- Cu3Mg3(AsO4)4 [P21/c]: r²SCAN effective mass of holes in the b direction 2.4 m_e
- Br10CoEr6 [P-1, #2], for T = 300 K: r2SCAN+rVV10 cubic-to-harmonic force ratio in percent at classical thermal displacements 20, 4ph percentage of the scattering rate of heat-carrying modes 10, wave-like tunneling share of κL in percent 10
- CoTi5 [P6_3/mmc, #194]: r²SCAN D(EF) 1.15 per eV per atom
- LaIn2GaBr6 [R3]: r2SCAN+rVV10 E_above_hull 114 meV atom⁻¹, cohesive energy Ec 3.38 eV/atom, volumetric mass density 4.27 g/cm^3
- Re2O5(SO4)2 [Pbcm]: HSE calculated band gap 3.69 eV
- C30H18CuN2O8Re2S10 [P-1, #2]: r2SCAN+rVV10 average partial charge on nitrogen by Bader partitioning -1.29 e, average partial charge on hydrogen by Bader partitioning 0.11 e, average partial charge on copper by Bader partitioning 0.72 e, average partial charge on rhenium by Bader partitioning 2.89 e, average partial charge on carbon by Bader partitioning -0.05 e, average partial charge on oxygen by Bader partitioning -0.95 e
- Mg2Cu3In [P63/mmc]: r²SCAN color coordinate L* 88, CIE a* -3, b* value 4, colour coordinate C* (CIELAB) 5
- Fe3Ni [P4/mmm, #123]: PBEsol, harmonic PBEsol frequency of the lowest zone-center optical mode (imaginary given as negative) 161 1/cm, highest Γ-point phonon frequency without LO-TO splitting (PBEsol) 313 1/cm, PBEsol-calculated frequency of the lowest-lying cell-doubling phonon (negative for an unstable mode) -129 1/cm, most negative phonon frequency (PBEsol, 0 if no imaginary modes) -129 1/cm, maximum phonon frequency (PBEsol) 313 1/cm
- ordered AlAs0.5P0.5(112) [P-4m2, #115], Al2AsP-terminated, with Al2AsP beneath, from the bulk band edges: HSE surface electron affinity χ 4.04 eV
- ilmenite-type calcium metastannate, [11-20] axis strained uniaxially by -1%: MACE-MPA-0 (machine-learned potential) frequency of the lowest Γ-point optical mode (negative values denote imaginary frequencies) 142.8 1/cm
- Cl6CsMnY [P312, #149]: r2SCAN+U+rVV10 average volume per atom 33.3 Å^3/atom
- CdCu2GeS2Se2 [Fmm2, #42], electrons: r2SCAN + SOC (remark: The undoped crystal's own electrons and holes change the coefficient by 10 μV/K or more up to 10¹⁸ per cm³ at 600 K and up to 10¹⁹ at 900 K, and the second set's often at heavier doping and lower temperature too. Those values hang on the gap, and on giving electrons and holes the same relaxation time. r2SCAN usually makes a gap too narrow. HSE06 gives these bands a gap of 1.19 eV) thermopower at room temperature for a doping level of 1e+18 cm⁻³ -213 uV/K, thermopower at room temperature for a doping level of 1e+19 cm⁻³ -76 uV/K, thermopower at room temperature for a doping level of 1e+20 cm⁻³ -37 uV/K